Calculated properties

With vdW-DF2, we obtain for triclinic MgGa₂Se₃Te (space group P1, no. 1) an electron effective mass of 0.15 m_e.
With r2SCAN, we obtain for rhombohedral Ca₃RhO₆ (space group R3̄, no. 148) a rms displacement along one axis at 0 K (Ca) of 0.047 Å, a rms displacement along one axis at 0 K (Rh) of 0.031 Å and a rms displacement along one axis at 0 K (O) of 0.057 Å.
With r2SCAN, we obtain for the (001) surface plane of monoclinic barium indium oxide (space group C2/m, no. 12) (film 5.9 angstroms in thickness) a surface ionization energy of 5.11 eV.
With r2SCAN, we obtain for the (0001) surface plane of trigonal B₆O₃N₄ (space group P31m, no. 157) (alternative termination) a surface energy of 0.06 J/m2.
In the lab, CaGa2O4 (phase not stated) shows a refractive index of 1.778 (at 589 nm, greatest principal value). With r2SCAN, we obtain for monoclinic monocalcium gallate (space group P2₁/m, no. 11) a lowest optical phonon at the zone centre (negative if imaginary) of 126.7 cm⁻¹, a mean electronic relative permittivity of 3.594 and a long-wavelength refractive index (mean over directions) of 1.896.
Calculations on trigonal NaNpTaO₆ (space group P3̄1c, no. 163) with r2SCAN+U yield a sizes of spin moments (with spin-orbit coupling, Np) of 0.96 μB and a net spin moment (with spin-orbit coupling) of 0.93 μB per formula unit.
Calculations on AgBO2 (space group C2/c) with r2SCAN+rVV10 yield a shortest distance from Ag to another atom of 2.179 Å.
Calculations on SnP2S6 (space group R3) with r2SCAN+D3 yield a formation energy of -0.37 eV/atom.
With r2SCAN, we obtain for orthorhombic Ti₃Pd₂Pt₃ (space group Immm, no. 71) a colour CIELAB (L*) of 77, a colour CIELAB (a*) of 0.00, a colour CIELAB (b*) of -1 and a colour CIELAB (C*) of 1.
As measured, MgBi2O6 (P42/mnm) has a band gap of 1.8 eV (approximate, n-type conducting). Calculations on trirutile-type MgBi₂O₆ with B3PW91 yield a calculated smallest direct gap of 1.316 eV.
Calculations on monoclinic Mg₂CoWO₆ (space group P2₁/c, no. 14) with r2SCAN+U shifted to the HSE06 gap yield a refractive index at long wavelengths of 2.18, an electronic permittivity of 4.74, a refractive index at 589 nm of 2.27, a birefringence at long wavelengths of 0.069, a birefringence at 589 nm of 0.093 and a Abbe number of 16.
With r2SCAN, we obtain for Ba2Gd(CO3)2F3 (space group Pbcn) a mean phonon frequency (Ba) of 104 cm-1, a mean phonon frequency (Gd) of 140 cm-1, a mean phonon frequency (C) of 1009 cm-1, a mean phonon frequency (O) of 502 cm-1 and a mean phonon frequency (F) of 241 cm-1.
Calculations on tetragonal Cs₃NiF₇ (space group P4/mbm, no. 127) with r2SCAN+U yield a shear modulus of 11.2 GPa, a Young's modulus of 29.4 GPa, a Poisson ratio of 0.32, a density of 4.61 g/cm³, a hydrostatic bulk modulus of 26.6 GPa and a universal anisotropy index of 1.7.
Calculations on tetragonal Cd₄OF₆ (space group P4₂/nmc, no. 137) with r2SCAN yield a field gradient Vzz (Cd) of -11.1 ×10²¹ V/m², a field gradient's asymmetry (Cd) of 0.19, a field gradient Vzz (O) of -1.64 ×10²¹ V/m², a field gradient's asymmetry (O) of 0.00, a quadrupole coupling size (O) of 1.01 MHz and a highest NQR line (O) of 0.304 MHz.
With HSE06, we obtain for tetragonal MgCoNi₂B (space group P4/mmm, no. 123) a lowest optical phonon at the zone centre (negative if imaginary) of 118.8 cm⁻¹.
Calculations on monoclinic Pb₃S₂Br₂ (space group C2/m, no. 12) with mBEEF yield an electron effective mass of 0.38 m_e.
Calculations on rhombohedral BiVCl₆ (space group R3̄, no. 148) ([0001] axis strained uniaxially by +2%) with r2SCAN+SOC yield a calculated band gap of 0.00 eV.
Calculations on the (110) surface plane of orthorhombic ordered Sc₀.₅Al₀.₅N (space group Pmc2₁, no. 26) with r2SCAN yield a surface semilocal electron affinity of 1.13 eV and a surface semilocal ionisation energy of 4.55 eV.
With r2SCAN, we obtain for tetragonal NaCe₄S₅ (space group I4/m, no. 87) a calculated band gap of 0.00 eV.
Calculations on rhombohedral ordered In₀.₄Al₀.₆N (space group R3̄m, no. 166) ([112̄0] axis strained uniaxially by -1%) with r2SCAN yield a lowest optical phonon at the zone centre (negative if imaginary) of 91.46 cm⁻¹, a mean lattice thermal conductivity at 300 K of 12.18 W/(m K), a lattice thermal conductivity across the c axis at 300 K of 13.71 W/(m K), a lattice thermal conductivity along the c axis at 300 K of 9.105 W/(m K) and a mean lattice thermal conductivity at 300 K with a single isotope of each element of 12.19 W/(m K).
With r2SCAN+rVV10, we obtain for triclinic C₈H₇O₉Tb (space group P1̄, no. 2) a bulk over shear modulus of 1.77, a longitudinal sound speed of 4.96 km/s, a transverse sound speed of 2.82 km/s, a mean sound speed of 3.13 km/s, a Debye temperature of 445 K and a minimum lattice thermal conductivity of 1.3 W/(m K).
With r2SCAN, we obtain for monoclinic KCuScF₆ (space group C2, no. 5) an electron mass (at 3° from [101]) of 46 m_e and an electron mass (along b) of 46 m_e.
Calculations on L12 Zr₃Al with optB88-vdW yield an elastic constant C33 of 150 GPa, an elastic constant C44 of 72.4 GPa and an elastic constant C66 of 72.4 GPa.
Calculations on tetragonal Pd₂CuGa (space group I4/mmm, no. 139) with PBEsol yield a magnetic moment of 0.00 μB/atom.
Calculations on tetragonal Cu₄HfS₄ (space group I4̄2m, no. 121) with r2SCAN (remark: signs depend on the cell's orientation) yield a second-harmonic coefficient (d14) of -51.5 pm/V.
With r2SCAN, we obtain for orthorhombic KUNbO₆ (space group Pnma, no. 62) an electrons per atom (filled shells, Nb 4d) of 2.5, a band centre from the valence band top (filled shells, Nb 4d) of -3.63 eV, an electrons per atom (filled shells, O 2p) of 4.7 and a band centre from the valence band top (filled shells, O 2p) of -2.21 eV.
Calculations on holes in rhombohedral SrBiO₃ (space group R3̄c, no. 167) with HSE06 + spin-orbit coupling yield a highest power factor over relaxation time (300 K) of 0.55 ×10¹⁰ W/(m K² s), a highest power factor over relaxation time (600 K) of 1.4 ×10¹⁰ W/(m K² s) and a highest power factor over relaxation time (900 K) of 1.5 ×10¹⁰ W/(m K² s).
Calculations on triclinic Cu₂Mn₃V(PO₄)₆ (space group P1, no. 1) with r2SCAN+U yield a hole mass (at 3° from b) of 30 m_e.
With DD-RSH-CAM, we obtain for Ga_Mg in tetragonal AgMg₂GaS₄ (space group I4̄2m, no. 121) (remark: further charges may be stable) a transition level above valence band (+1/-1) of 3.60 eV and a transition level below conduction band (+1/-1) of 0.51 eV.
Calculations on trigonal Ca₃SeS₂ (space group P3̄m1, no. 164) with r2SCAN shifted to the HSE06 gap yield an onset of direct absorption at 1 per μm of 3.93 eV, a calculated onset above band gap of 0.82 eV, an onset of direct absorption at 10 per μm of 4.21 eV, a direct absorption at 589 nm of 0.00 per μm and an efficiency of an ideal solar cell 0.5 μm thick by direct absorption of 0.0 %.
With r2SCAN with HSE06 band edges, we obtain for Si_B in rhombohedral BiSc(BO₃)₂ (space group R3̄, no. 148) (in the growth limit that most favours this defect) a formation energy with Fermi level at valence band top (charge +1) of -0.05 eV, a formation energy with Fermi level at valence band top (charge 0) of 3.62 eV and a formation energy with Fermi level at valence band top (charge -1) of 6.56 eV.
Calculations on TaMnB2 (space group Pnma) with r2SCAN + spin-orbit coupling yield an orbital moments (spins along a, Ta) of -0.003 μB and an orbital moments (spins along c, Mn) of 0.041 μB.